Simulation summary

Calculations on Sr3Pd2Ga4 (C2/m) with r2SCAN yield an optical reflectivity R at 450 nm of 52 %, an optical reflectivity R at 550 nm of 62 %, an optical reflectivity R at 633 nm of 65 % and an optical reflectivity R at 650 nm of 66 %. Calculations on LaSbSe (P4/nmm) with r2SCAN+rVV10 yield an optical reflectivity R at 450 nm of 28 %, an optical reflectivity R at 550 nm of 32 %, an optical reflectivity R at 633 nm of 38 % and an optical reflectivity R at 650 nm of 43 %. With r2SCAN, we obtain for Zr₃Ru₂IrGa₃ (P-62m) an optical reflectivity R at 450 nm of 54 %, an optical reflectivity R at 550 nm of 50 %, an optical reflectivity R at 633 nm of 45 % and an optical reflectivity R at 650 nm of 44 %. With r2SCAN, we obtain for Sr₆Ag₁₆N (Im-3m) an optical reflectivity R at 450 nm of 62 %, an optical reflectivity R at 550 nm of 65 %, an optical reflectivity R at 633 nm of 69 % and an optical reflectivity R at 650 nm of 69 %. With r2SCAN, we obtain for CaNi₄GeP₂ (P4/mmm) an optical reflectivity R at 450 nm of 39 %, an optical reflectivity R at 550 nm of 48 %, an optical reflectivity R at 633 nm of 48 % and an optical reflectivity R at 650 nm of 48 %. With r2SCAN+rVV10, we obtain for Mg7Bi5 (C2/m) an optical reflectivity R at 450 nm of 49 %, an optical reflectivity R at 550 nm of 43 %, an optical reflectivity R at 633 nm of 39 % and an optical reflectivity R at 650 nm of 39 %. With r2SCAN, we obtain for CaYNi₄ (F-43m) an optical reflectivity R at 450 nm of 54 %, an optical reflectivity R at 550 nm of 53 %, an optical reflectivity R at 633 nm of 60 % and an optical reflectivity R at 650 nm of 62 %. Calculations on Sr₂Mg₃ (Cmce) with r2SCAN yield an optical reflectivity R at 450 nm of 61 %, an optical reflectivity R at 550 nm of 71 %, an optical reflectivity R at 633 nm of 77 % and an optical reflectivity R at 650 nm of 78 %. With r2SCAN, we obtain for SrCu2Al5 (Immm) an optical reflectivity R at 450 nm of 65 %, an optical reflectivity R at 550 nm of 64 %, an optical reflectivity R at 633 nm of 58 % and an optical reflectivity R at 650 nm of 58 %. Calculations on LuRh₃B₂ (P6/mmm) with r2SCAN yield an optical reflectivity R at 450 nm of 48 %, an optical reflectivity R at 550 nm of 54 %, an optical reflectivity R at 633 nm of 57 % and an optical reflectivity R at 650 nm of 58 %. Calculations on Ti3NbZn2 (P4/mmm) with r2SCAN yield an optical reflectivity R at 450 nm of 53 %, an optical reflectivity R at 550 nm of 55 %, an optical reflectivity R at 633 nm of 54 % and an optical reflectivity R at 650 nm of 53 %. With r2SCAN, we obtain for Mg₂Ag₂Al (Immm) an optical reflectivity R at 450 nm of 72 %, an optical reflectivity R at 550 nm of 61 %, an optical reflectivity R at 633 nm of 60 % and an optical reflectivity R at 650 nm of 61 %. With r2SCAN, we obtain for Ca₄Mg₃ (P6/mmm) an optical reflectivity R at 450 nm of 72 %, an optical reflectivity R at 550 nm of 79 %, an optical reflectivity R at 633 nm of 85 % and an optical reflectivity R at 650 nm of 86 %. Calculations on Ti2AlSn (P4/mmm) with r2SCAN yield an optical reflectivity R at 450 nm of 44 %, an optical reflectivity R at 550 nm of 44 %, an optical reflectivity R at 633 nm of 47 % and an optical reflectivity R at 650 nm of 47 %. With r2SCAN, we obtain for Ni₂Ir (Immm) an optical reflectivity R at 450 nm of 68 %, an optical reflectivity R at 550 nm of 67 %, an optical reflectivity R at 633 nm of 70 % and an optical reflectivity R at 650 nm of 71 %. Calculations on Sr₂Ag₄Zn₃Ga (P-4m2) with r2SCAN yield an optical reflectivity R at 450 nm of 77 %, an optical reflectivity R at 550 nm of 79 %, an optical reflectivity R at 633 nm of 80 % and an optical reflectivity R at 650 nm of 80 %. Calculations on CaSc₃Fe (Pm-3m) with r2SCAN yield an optical reflectivity R at 450 nm of 59 %, an optical reflectivity R at 550 nm of 53 %, an optical reflectivity R at 633 nm of 55 % and an optical reflectivity R at 650 nm of 55 %. Calculations on ZrIr (Cmcm) with r2SCAN yield an optical reflectivity R at 450 nm of 48 %, an optical reflectivity R at 550 nm of 51 %, an optical reflectivity R at 633 nm of 53 % and an optical reflectivity R at 650 nm of 54 %. With r2SCAN, we obtain for ZrTiRh₆ (P6₃/mmc) an optical reflectivity R at 450 nm of 62 %, an optical reflectivity R at 550 nm of 61 %, an optical reflectivity R at 633 nm of 59 % and an optical reflectivity R at 650 nm of 58 %. Calculations on La₈Ir₃Au₃N (R-3m) with r2SCAN yield an optical reflectivity R at 450 nm of 36 %, an optical reflectivity R at 550 nm of 33 %, an optical reflectivity R at 633 nm of 47 % and an optical reflectivity R at 650 nm of 49 %. Calculations on BaCu (P63/mmc) with r2SCAN+rVV10 yield an optical reflectivity R at 450 nm of 40 %, an optical reflectivity R at 550 nm of 54 %, an optical reflectivity R at 633 nm of 68 % and an optical reflectivity R at 650 nm of 67 %. Calculations on Sc₆FeGe₂ (P-62m) with r2SCAN yield an optical reflectivity R at 450 nm of 44 %, an optical reflectivity R at 550 nm of 46 %, an optical reflectivity R at 633 nm of 44 % and an optical reflectivity R at 650 nm of 45 %. Calculations on CaMg₉Al₃ (C2/m) with r2SCAN yield an optical reflectivity R at 450 nm of 82 %, an optical reflectivity R at 550 nm of 81 %, an optical reflectivity R at 633 nm of 81 % and an optical reflectivity R at 650 nm of 81 %. Calculations on V₂Pd₂C (R-3m) with r2SCAN yield an optical reflectivity R at 450 nm of 60 %, an optical reflectivity R at 550 nm of 62 %, an optical reflectivity R at 633 nm of 61 % and an optical reflectivity R at 650 nm of 60 %. With r2SCAN+rVV10, we obtain for Hg₃Tl₄O₂ (C2/m) an optical reflectivity R at 450 nm of 47 %, an optical reflectivity R at 550 nm of 46 %, an optical reflectivity R at 633 nm of 48 % and an optical reflectivity R at 650 nm of 49 %. Calculations on Ti₃Mn₂In (P4/mmm) with r2SCAN yield an optical reflectivity R at 450 nm of 61 %, an optical reflectivity R at 550 nm of 60 %, an optical reflectivity R at 633 nm of 57 % and an optical reflectivity R at 650 nm of 57 %. With r2SCAN+rVV10, we obtain for Mg₂SnBi (P1) an optical reflectivity R at 450 nm of 57 %, an optical reflectivity R at 550 nm of 53 %, an optical reflectivity R at 633 nm of 52 % and an optical reflectivity R at 650 nm of 52 %. With r2SCAN, we obtain for Y₂Ni₂Sn (P4/mbm) an optical reflectivity R at 450 nm of 54 %, an optical reflectivity R at 550 nm of 51 %, an optical reflectivity R at 633 nm of 57 % and an optical reflectivity R at 650 nm of 58 %. With r2SCAN, we obtain for YCoRuGa₂ (I-4m2) an optical reflectivity R at 450 nm of 44 %, an optical reflectivity R at 550 nm of 53 %, an optical reflectivity R at 633 nm of 54 % and an optical reflectivity R at 650 nm of 54 %. With r2SCAN, we obtain for Sc2Mg2Ag2AuIn (P-4m2) an optical reflectivity R at 450 nm of 36 %, an optical reflectivity R at 550 nm of 44 %, an optical reflectivity R at 633 nm of 54 % and an optical reflectivity R at 650 nm of 56 %. Calculations on Cu2AgAu2 (P4/mbm) with r2SCAN yield an optical reflectivity R at 450 nm of 59 %, an optical reflectivity R at 550 nm of 61 %, an optical reflectivity R at 633 nm of 67 % and an optical reflectivity R at 650 nm of 70 %. With r2SCAN+rVV10, we obtain for La₂SiAs (Cmcm) an optical reflectivity R at 450 nm of 37 %, an optical reflectivity R at 550 nm of 36 %, an optical reflectivity R at 633 nm of 37 % and an optical reflectivity R at 650 nm of 37 %.